Calculations on Tl2PdF4 (C2/m) with r2SCAN shifted to the HSE06 gap yield a refractive index n at 45° from [100] (λ = 589 nm) of 1.86, a n at 589 nm along the indicatrix axis 40° from the crystallographic c axis of 1.94 and a n (E ∥ b, λ = 589 nm) of 1.95.
Calculations on RbCaZnBr5 (C2/c) with r2SCAN+rVV10 yield a formation energy of -1.74 eV/atom.
Calculations on the (101) surface of LaNiAg (Pnma) (no spin) with r²SCAN yield a surface energy γ of 1.03 J m-2.
With r2SCAN+rVV10, we obtain for Ba3Al2P4 (C2/c) (at 300 K) a force from third-order IFCs as % of that from second-order IFCs at classical thermal displacements of 19, a four-phonon scattering as a percentage of all scattering of heat-carrying phonons of 10 and a percentage of lattice thermal conductivity from wave-like tunnelling of 7.
With r2SCAN+rVV10, we obtain for CsPaH2Br8 (P-1) a V/N of 31.3 Å³/atom.
With r²SCAN, we obtain for the (0001) facet of rhombohedral Al4C3 (R-3m) a surface energy γ of 1.22 J m-2.
With r2SCAN+rVV10 with HSE06 band edges, we obtain for a film of PtP2(100) on cubic CdS(100) a valence band lineup (PtP2 measured from CdS) of 0.821 eV and a conduction band lineup (PtP2 measured from CdS) of 0.469 eV.
Calculations on the (100) facet of NiV2O6 (C2/c) with r2SCAN+U yield a surface energy γ of 0.60 J m-2.
Calculations on La3Rh2Pt2Ge4 (Immm) with r²SCAN yield a 5d orbital population per La atom (occupied states) of 2.0, an E_F-referenced center of mass of the occupied La 5d partial DOS of -2.74 eV, a 4f orbital population per La atom (occupied states) of 0.2, an E_F-referenced center of mass of the occupied La 4f partial DOS of -2.00 eV, a 4d orbital population per Rh atom (occupied states) of 8.3 and an E_F-referenced center of mass of the occupied Rh 4d partial DOS of -2.97 eV.
In the lab, Be2SiO4 (R-3) shows a C33 of 391 GPa (phenacite, single crystal, 298 K) and a C44 of 91.4 GPa (phenacite, single crystal, 298 K). With PBE0, we obtain for Be2SiO4 (R-3) an elastic tensor component C33 of 403 GPa, an elastic tensor component C44 of 92.0 GPa and an elastic tensor component C66 of 97.2 GPa.
With r²SCAN, we obtain for Cs2UO4 (I4/mmm) (at a temperature of 600 K) a phonon thermal conductivity along the a axis of 2.5 W/m·K, a κ_lat (b axis) of 2.5 W/m·K and a lattice thermal conductivity along [001] of 0.76 W/m·K.
With HSE06, we obtain for Sc5AsS4 (Immm) a computed E_gap of 0.00 eV.